Within PET-OMat-S (machine-learned potential), YAlSi in Cmcm is found to have a cell volume of 262.7 Å³ and a number of formula units Z of 4. Within PET-OMAD-S (machine-learned potential), In2Ga2SeTe3 in Fmm2 is found to have a cell volume of 883.0 Å³, a number of atoms in the cell of 32 and a volume per atom of 27.59 Å³. Rb2K3CuAs2 in P63/mmc was studied in r2SCAN+rVV10, where its cell volume (Z = 2) equals 551.7 Å³. Tb2AuSb4 in P-4m2 was studied in r2SCAN+rVV10, where its cell volume equals 183.0 Å³ and its number of atoms in the cell equals 7. Within r2SCAN+rVV10, Rb2NaGdCl6 in P21/c is found to have a cell volume (20 atoms) of 585.0 Å³. lithium hexafluoroplumbate in P-31m was studied in r²SCAN, where its cell volume (Z = 1) equals 101.1 Å³ and its volume per atom equals 11.23 Å³. α-titanium monoxide was studied in r2SCAN+U, where its cell volume equals 222.6 Å³ and its number of formula units Z equals 10. Within HSE06, AlYMg2 in Fm-3m is found to have a cell volume of 351.0 Å³, a number of atoms in the cell of 16 and a volume per atom of 21.94 Å³. Within r2SCAN+rVV10, tetragonal pentatungsten trisilicide is found to have a cell volume of 454.4 Å³, a number of formula units Z of 4 and a volume per atom of 14.20 Å³. Mg6FeO8 in Fm-3m was studied in r2SCAN+U, where its cell volume equals 582.0 Å³ and its number of formula units Z equals 4. Fe2Co2Al in R-3m was studied in r²SCAN, where its cell volume (hexagonal axes) equals 174.1 Å³ and its number of formula units Z equals 3. Within PET-OMat-S (machine-learned potential), Tl2Cd2Cl3I3 in P-4m2 is found to have a cell volume of 386.9 Å³, a number of formula units Z of 1 and a volume per atom of 38.69 Å³.